monoclinic C<sub>10</sub>H<sub>18</sub>Cl<sub>2</sub>N<sub>2</sub>O<sub>4</sub>Zn (C2/c, No. 15) | r2SCAN+rVV10 shifted to the HSE06 gap | direct absorption onset at α = 1 μm⁻¹: 6.90 eV | calculated energy difference ΔE (absorption onset minus band gap): 0.17 eV | direct absorption onset at α = 10 μm⁻¹: 7.09 eV | 589 nm absorption coefficient due to k-conserving transitions: 0.00 per μm | ideal solar cell efficiency for a 0.5 μm thick absorber with direct absorption only: 0.0 %
Ce3Pt3Bi4 (I-43d), at 300 K | r2SCAN+rVV10 | 50% quantile of the κ<sub>L</sub>-weighted phonon frequency distribution: 27 1/cm | 90% quantile of the κ<sub>L</sub>-weighted phonon frequency distribution: 54 1/cm
CuFeBr2I2 (P1), +2% biaxial strain in the (001) plane | HSE03 (remark: doubtful) | average electron effective mass: 7.61 m₀
Sc2Fe9Ga8 (R-3m) | r2SCAN | calculated band gap: 0.00 eV
trigonal Co<sub>4</sub>Nb<sub>2</sub>O<sub>9</sub> (P-3c1, No. 165) | PBE+D3 (remark: D3 may have made this false) | calculated band gap: 0.00 eV
tetragonal Mg<sub>30</sub>NbVO<sub>32</sub> (P4/mmm, No. 123) | HSE06 | maximum absolute local magnetic moment on V (atomic-sphere integration): 2.23 Bohr magnetons | maximum absolute local magnetic moment on Nb (atomic-sphere integration): 1.44 Bohr magnetons
monoclinic Y<sub>4</sub>N<sub>2</sub>Te<sub>2</sub>Se (C2/m, No. 12) | r2SCAN | minimum yttrium–nitrogen bond distance d<sub>min</sub>: 2.10 angstrom | minimum yttrium–selenium bond distance d<sub>min</sub>: 2.87 angstrom | minimum yttrium–tellurium bond distance d<sub>min</sub>: 3.13 angstrom
UCs2S3 (C2/m) | r2SCAN+rVV10 | hole eff. mass (a direction): 1.8 m₀
Sn5Se4 (P21/c) | r2SCAN+rVV10 | mean vibrational wavenumber of the Sn sublattice: 94 1/cm | mean vibrational wavenumber of the Se sublattice: 123 1/cm
Cr4Mn (I4/m) | r2SCAN | main component V<sub>zz</sub> of the EFG tensor at Cr: 0.31 ×10²¹ V/m² | Cr quadrupolar asymmetry parameter η<sub>Q</sub>: 0.95 | magnitude of e²qQ/h at the Cr site: 1.12 MHz | highest ν<sub>NQR</sub>(Cr): 0.641 MHz | main component V<sub>zz</sub> of the EFG tensor at Mn: 0.99 ×10²¹ V/m² | Mn quadrupolar asymmetry parameter η<sub>Q</sub>: 0.00
Mn2Se3 (P-3m1) | HSE06 | calculated spin-resolved band gap (one channel): 2.11 eV
tetragonal Ba<sub>2</sub>GeSb<sub>4</sub>S<sub>10</sub> (P4<sub>2</sub>/mbc, No. 135) | r2SCAN+rVV10 | magnitude of e²qQ/h at the Ge site: 8.31 MHz | highest ν<sub>NQR</sub>(Ge): 1.39 MHz
RbTl2ZnBr5 (I4/mcm) | r2SCAN+rVV10 | main component V<sub>zz</sub> of the EFG tensor at Rb: -0.26 ×10²¹ V/m² | Rb quadrupolar asymmetry parameter η<sub>Q</sub>: 0.00 | magnitude of e²qQ/h at the Rb site: 0.830 MHz | highest ν<sub>NQR</sub>(Rb): 0.415 MHz | main component V<sub>zz</sub> of the EFG tensor at Tl: -9.49 ×10²¹ V/m² | Tl quadrupolar asymmetry parameter η<sub>Q</sub>: 0.27
C5H5BClNO2 (P21/c) | r2SCAN+rVV10 | energy above hull (E<sub>hull</sub>): 311 meV per atom | cohesive energy per atom: 5.07 eV/atom | crystallographic density D<sub>x</sub>: 1.64 g/cm3
monoclinic Ca<sub>8</sub>Ni<sub>15</sub>SiO<sub>24</sub>(O<sub>2</sub>)<sub>8</sub> (Pm, No. 6) | r2SCAN+U | ΔE<sub>f</sub>: -1.45 eV/atom
Pt(001) on Sr-ended SrZrO3(101) (orthorhombic perovskite structure) | r2SCAN+rVV10 | interfacial distance: 2.39 angstrom